Calculated properties

r2SCAN+rVV10 gives Tl2Se3 (R-3m) a ΔEf of -0.18 eV/atom.